Calculated properties

DFT (LDA) predicts that AgNi2VS4 (P-42m) (remark: doubtful: it includes the strain energy of another functional's geometry) has an E<sub>form</sub> of -0.62 eV/atom.
r2SCAN+U predicts that Ag2NiNpO6 (R-3) has an E<sub>form</sub> of -1.49 eV/atom.
DFT (LDA) predicts that Ta<sub>4</sub>AlPb (I422) has an E<sub>form</sub> of 0.30 eV/atom.
DFT-r2SCAN predicts that Nb<sub>2</sub>V<sub>3</sub>Ru (R-3m) has an E<sub>form</sub> of -0.25 eV/atom.
RPA@r2SCAN predicts that PdCu<sub>2</sub>Si (I4/mmm) has an E<sub>form</sub> of -0.21 eV/atom.
r2SCAN+rVV10 predicts that Ba<sub>3</sub>LaY<sub>2</sub>Te<sub>6</sub> (C2/m) has an E<sub>form</sub> of -1.86 eV/atom.
DFT-r2SCAN gives K<sub>4</sub>ReO<sub>4</sub> (C2/m) an E<sub>form</sub> of -1.61 eV/atom.
DFT-r2SCAN predicts that ordered Mg<sub>0.5</sub>Cd<sub>0.25</sub>Zn<sub>0.25</sub>S (Cm) has an E<sub>form</sub> of -1.28 eV/atom.
DFT-HSE06 predicts that Mg<sub>3</sub>ZrRh<sub>4</sub> (P4/mmm) (remark: doubtful: it includes the strain energy of another functional's geometry) has an E<sub>form</sub> of -0.87 eV/atom.
DFT-r2SCAN predicts that a random mixed crystal of VNbB<sub>3</sub> (Cmcm) has an E<sub>form</sub> of -0.79 eV/atom.
DFT-HSE06 predicts that ordered Mg<sub>0.5</sub>Zn<sub>0.5</sub>LaGe (Immm) has an E<sub>form</sub> of -0.69 eV/atom.
Measurements on KI (Fm-3m) find a formation enthalpy of -1.699 eV/atom (298 K). r2SCANh gives KI (Fm-3m) an E<sub>form</sub> of -1.74 eV/atom.
r2SCAN+rVV10 predicts that PdTiTe2 (P21/c) has an E<sub>form</sub> of -0.68 eV/atom.
DFT (LDA) predicts that Pd5Zn (Cmmm) has an E<sub>form</sub> of -0.23 eV/atom.
DFT-HSE06 gives MnNi3Co3Pt (P4mm) (remark: doubtful: the cell isn't fully relaxed) an E<sub>form</sub> of -0.25 eV/atom.
r2SCAN+rVV10 gives C<sub>16</sub>H<sub>12</sub>O<sub>2</sub>S<sub>2</sub> (P2<sub>1</sub>/c) an E<sub>form</sub> of -0.08 eV/atom.